Calculated properties

We ran DFT (r2SCAN) on Ta3Nb2 (I4/mmm) and found that its ΔEf is 0.00 eV/atom.